Crystal  Symmetry  Method  Result
NaLa3ZnO6  R-3c, #167  r²SCANh  volume of the unit cell (hexagonal axes, Z = 6) 896.3 Å³
K2NaP  F-43m  DFT (PBEsol)  volume of the unit cell (Z = 4) 423.5 Å³
SiS2  P6322  SevenNet-l3i5 (machine-learned potential)  volume of the unit cell (Z = 4) 344.0 Å³
Y3Sc5  P4/mmm, #123  DFT (r2SCAN)  volume of the unit cell 227.7 Å³; number of formula units Z 1